tetragonal Sc₂TiMnSi₂ (P4̄m2) by r²SCAN → bulk modulus 99 GPa
hexagonal Ti₄SiC₃ (P6₃/mmc) by r²SCAN → bulk modulus 206 GPa
rhombohedral Hf₃Al₄C₆ (R3̄m) by PBEsol → bulk modulus 203 GPa
TiMoTc2 (Fm-3m) by r²SCAN → bulk modulus 262 GPa